Computed values

Q: What does r2SCAN give for Sn$_{7}$Co$_{2}$Sr$_{3}$ in Cmmm, orthorhombic?
A: The net moment is 0.00 μB/atom.

Task: estimate the HSE06 result for Sn$_{7}$GeO$_{16}$ in Immm, orthorhombic.
Answer: calculated band gap 2.84 eV

Task: estimate the r2SCAN result for Rh2Ga2Sn in P-3m1.
Answer: lowest optical phonon at the zone centre (negative if imaginary) 95.30 cm⁻¹

Q: What does r2SCAN give for the arsenic-nitrogen pair (As$_{Si}$–N$_{O}$) in α-quartz silicon dioxide in P3$_{2}$21, trigonal?
A: The lowest energy found relative to the nearest pair (charge 0, 3.53 Å apart) is 1.66 eV and the lowest energy found relative to the nearest pair (charge 0, 3.62 Å apart) is 1.90 eV.

Q: What does r2SCAN with HSE06 band edges give for a film of PdSn$_{3}$ on CdTe (001) (remark: this method failed its lab check)?
A: The electron barrier is 0.29 eV and the hole barrier is 0.96 eV.

Q: What does r2SCAN give for orthorhombic perovskite yttrium scandate?
A: The elastic constant (C11) is 351 GPa, the elastic constant (C12) is 125 GPa, the elastic constant (C13) is 127 GPa, the elastic constant (C22) is 238 GPa, the elastic constant (C23) is 116 GPa and the elastic constant (C33) is 303 GPa.

Task: estimate the r2SCAN+rVV10 result for ZnSr$_{2}$SbP in Cmc2$_{1}$, orthorhombic (T/K = 600).
Answer: frequency below which heat is carried in 100 nm grains (50%) 48 cm-1 and frequency below which heat is carried in 100 nm grains (90%) 118 cm-1

Q: What does PET-OMAD-S (machine-learned potential) give for In$_{3}$Ca in Fm$\bar{3}$m, cubic?
A: The elastic constant C11 is 30.64 GPa, the elastic constant C12 is 40.93 GPa and the elastic constant C44 is 7.00 GPa.

Q: What does r2SCAN give for AuBaSF in Cmme, orthorhombic?
A: The distance to the next valence band is 0.53 eV.

Task: estimate the r2SCAN+U+rVV10 result for CoBr2·4H2O in P21/c.
Answer: bulk modulus 20 GPa

Task: estimate the r2SCAN result for LiCu2Sn in P63/mmc.
Answer: wavelength (dip in reflectance) 580 nm and reflectance (dip in reflectance) 33 %

Task: estimate the r2SCAN result for Al$_{2}$Cu$_{3}$CoHf$_{2}$ in P3m1, trigonal.
Answer: states at Fermi level with spin-orbit coupling 0.45 per eV per atom and cohesive energy with spin-orbit coupling 4.82 eV/atom

Q: What does r2SCAN give for GaAuHf$_{6}$ in Pm$\bar{3}$, cubic?
A: The interband ε2 (3 eV) is 11 and the interband ε2 (5 eV) is 7.8.

Task: estimate the r2SCAN result for Al$_{5}$ZnBa$_{5}$ in P$\bar{6}$m2, hexagonal.
Answer: elastic constant (C11) 54.4 GPa, elastic constant (C12) 12.6 GPa, elastic constant (C13) 14.1 GPa, elastic constant (C33) 53.4 GPa and elastic constant (C44) 14.0 GPa

Q: What does r2SCAN give for AuSr$_{3}$PO$_{2}$ in Pmm2, orthorhombic?
A: The density is 5.68 g/cm³, the energy above competing phases is 93 meV/atom, the cohesive energy is 4.61 eV/atom and the states at Fermi level is 0.08 per eV per atom.

Q: What does r2SCAN with HSE06 band edges give for a native titanium interstitial in rutile (titania) (remark: further charges may be stable)?
A: The zero phonon line (hole capture at charge +3) is 2.72 eV, the relaxation energy (hole capture at charge +3) is 0.56 eV, the mean phonon energy (hole capture at charge +3) is 81 meV, the lower bound on the Huang Rhys factor (hole capture at charge +3) is 7.0, the classical barrier to nonradiative capture (hole capture at charge +3) is 2.07 eV and the emission peak if radiative (hole capture at charge +3) is 2.16 eV.